{"formula": "ordered Mg0.4Zn0.6S0.8Se0.2", "sg": "I-4m2", "xc": "DFT (LDA)", "cell volume V (20 atoms) [Å³]": 409.9}
{"formula": "Ba3Au2Zn2P4", "sg": "P-3m1", "xc": "DFT-r2SCAN", "cell volume V [Å³]": 268.0, "number of atoms in the cell": 11, "volume per atom [Å³]": 24.36}
{"formula": "CaYC4", "sg": "P4/nmm", "xc": "PET-OMAD-S (machine-learned potential)", "cell volume V (Z = 2) [Å³]": 170.4, "volume per atom [Å³]": 14.20}
{"formula": "AcRuGa2", "sg": "Cmcm", "xc": "DFT-r2SCAN", "cell volume V [Å³]": 357.1, "number of formula units Z": 4, "volume per atom [Å³]": 22.32}